Simulation summary

Compound  Symmetry  Case  Method  Remark  Result
Ga2GeBr6Cl2  P-3  -  r2SCAN with spin–orbit coupling  -  SOC-induced valence-band spin splitting 0.00 meV; linear-in-k valence-band spin-splitting parameter 0.00 eV Å; SOC-induced conduction-band spin splitting 0.00 meV; CB spin-splitting coefficient α 0.00 eV Å
BaP10 (011) surface  Cmc21  top layer 2 P, then P  DFT (r2SCAN)  -  work function Φ 5.31 eV
MgZn3S2Se2  R-3m  -  MACE-MPA-0 (machine-learned potential)  -  V/N 18.2 A^3/atom
La3PtCu2In3  P-62m  -  DFT (r2SCAN)  -  3d orbital population per Cu atom (occupied states) 9.7; occupied Cu 3d band center relative to the Fermi level -3.16 eV; 5s orbital population per In atom (occupied states) 1.1; occupied In 5s band center relative to the Fermi level -5.55 eV; 5p orbital population per In atom (occupied states) 2.2; occupied In 5p band center relative to the Fermi level -2.15 eV
Ti4NbAl  Cmmm  -  DFT (r2SCAN)  -  bulk modulus 128 GPa
Bi2TeS2  R3m  interstitial Te, in the growth that favours it most  r2SCAN+rVV10 with HSE06 band edges  further charges may be stable  formation energy (charge +4, Fermi level at VBM) -0.70 eV; formation energy (charge +3, Fermi level at VBM) 0.39 eV; formation energy (charge +2, Fermi level at VBM) 0.67 eV; formation energy (charge -1, Fermi level at VBM) 3.64 eV
HfSe2  R-3m  sheet, 1 layer  HSE12  -  surface ionization energy 6.29 eV
Hf2AlSi2 (011) surface  Immm  top layer a half layer of Al, then HfSi  DFT (r2SCAN)  -  isotropic surface stress f (tensile positive) 1.7 N/m
Zn2AlO2N  Cmc21  cobalt-for-zinc substitution, chemical potential limit: equilibrium with host decomposition phases  r2SCAN with HSE06 band edges  further charges may be stable  defect formation enthalpy with the Fermi energy at midgap 1.76 eV
BaSr2Cu  Pnna  -  DFT (r2SCAN)  -  magnetization M 0.04 μ_B/atom
FeOF  Pnma  -  r2SCAN+U  -  heat of formation -2.10 eV/atom
LaBiTiAlO6  R3  -  HSE03  -  magnetization M 0.10 μ_B/atom
C18H18SiSn  P-1  -  r2SCAN+rVV10  -  calculated minimum vertical gap between the valence and conduction bands 4.29 eV; calculated fundamental gap including spin–orbit effects 4.25 eV
TiTaSi  Fddd  (011) surface  DFT (r2SCAN)  -  surface energy per unit area 2.36 J m⁻²
KNaIrCl6  P-31c  -  r2SCAN+rVV10  -  shortest Ir–Cl distance 2.33 Å; shortest Na–Cl distance 2.77 Å; shortest K–Cl distance 3.05 Å
AcCuTe2 (111) surface  P21/c  -  r2SCAN+rVV10  -  surface energy per unit area 0.51 J m⁻²
CaSe2O5  Pbca  hydrogen interstitial  r2SCAN with HSE06 band edges  -  zero-phonon line for hole capture in charge state 0 2.49 eV; dFC (hole capture, initial charge state 0) 1.78 eV; mean phonon energy ħω for hole capture at q = 0 50 meV; classical NMP hole-capture barrier (initial charge state 0) 0.07 eV
Sr3Hf2TiO9  P-3m1  -  DFT (r2SCAN)  -  absolute value of the nuclear quadrupole coupling constant of titanium 1.83 MHz; highest ν_NQR(Ti) 0.393 MHz
Ag2Te2Se  C2/m  (010) surface, 8.2 Å film  DFT (LDA)  -  average DOS within approximately ±0.2 eV of the Fermi level 0.387 states/eV per atom
YMg2GaGe2  Pmc21  -  DFT (r2SCAN)  -  free-carrier plasma energy without interband screening 3.53 eV; smallest eigenvalue of the unscreened plasma frequency tensor 3.02 eV; lowest plasmon energy 14.56 eV; percentage of solar radiation absorbed by an opaque slab 40 %; daylight transmission at 10 nm thickness 18 %; hyperbolic bandwidth 0.00 eV
Nb3Al3N  Fd-3m  -  DFT (r2SCAN)  -  Bader volume averaged over Nb sites 15.7 Å³; Bader volume averaged over Al sites 14.2 Å³; Bader volume averaged over N sites 10.4 Å³
SrMnCoP2  I-4m2  -  hybrid DFT (HSE06)  -  calculated bandgap energy 0.00 eV
In3GaN4  Cm  carbon-for-nitrogen substitution, at (0.43, 0, 0.1), Wyckoff 2a  r2SCAN with HSE06 band edges  further charges may be stable  (+2/+3) CTL above the VBM 0.94 eV; (+2/+3) CTL below the CBM 0.06 eV; (+1/+2) CTL above the VBM 0.98 eV; (+1/+2) CTL below the CBM 0.03 eV; (0/+1) CTL above the VBM 1.00 eV; (0/+1) CTL below the CBM 0.01 eV
Ba2Pd4AgGa3  P-4m2  -  DFT (r2SCAN)  -  free-carrier plasma energy without interband screening 4.28 eV; smallest eigenvalue of the unscreened plasma frequency tensor 3.07 eV; lowest plasmon energy 10.88 eV; localised surface plasmon Q factor (−ε1/ε2) for 633 nm light 0.42; percentage of solar radiation absorbed by an opaque slab 37 %; daylight transmission at 10 nm thickness 38 %
AgPuSe2  P-421m  -  r2SCAN+rVV10  -  EFG Vzz (Ag) 5.21 ×10²¹ V/m²; silver electric field gradient (EFG) asymmetry parameter 0.01; EFG Vzz (Se) 11.5 ×10²¹ V/m²; selenium electric field gradient (EFG) asymmetry parameter 0.63
BaYNiS3  Cmcm  -  DFT (r2SCAN)  -  K/μ 2.02; longitudinal speed of sound 4.58 km s⁻¹; speed of sound (transverse waves) 2.50 km s⁻¹; average speed of sound 2.79 km s⁻¹; Debye temperature (ΘD) 292 K; theoretical minimum κL 0.66 W m⁻¹ K⁻¹
TaIrSi (100) surface  Pnma  top layer Ta, then Ta  DFT (r2SCAN)  -  work function Φ 4.15 eV
CdGa4P4S  R3m  antisite gallium on the cadmium sublattice, at the chemical potential limit most favorable to the defect  r2SCAN with HSE06 band edges  further charges may be stable  formation energy (charge +1, Fermi level at VBM) -0.92 eV; formation energy (charge -1, Fermi level at VBM) 3.00 eV
BiMn2ScO6  R3  -  r2SCAN+U  -  electron band mass 1.50 m₀
Cs3RbS2  P-4m2  -  DFT (r2SCAN)  -  wavenumber of the lowest-lying optical phonon at the Brillouin zone centre (negative if imaginary) 37.90 cm⁻¹; orientation-averaged phonon thermal conductivity at 300 K 1.116 W m⁻¹ K⁻¹; κL (⊥ c, 300 K) 1.135 W m⁻¹ K⁻¹; c-axis lattice thermal conductivity at 300 K 1.079 W m⁻¹ K⁻¹; directionally averaged lattice thermal conductivity at 300 K without isotope scattering 1.117 W m⁻¹ K⁻¹
LiZrPdAl  F-43m  sodium-for-lithium substitution, 1 of 8 replaced  optB88-vdW  -  calculated widest band gap in the vicinity of the Fermi level 0.786 eV; calculated gap between the highest occupied and lowest unoccupied levels 0.786 eV
SrCaSi2  Amm2  -  DFT (r2SCAN)  -  single-crystal elastic constant C44 33.3 GPa; single-crystal elastic constant C55 32.5 GPa; single-crystal elastic constant C66 51.4 GPa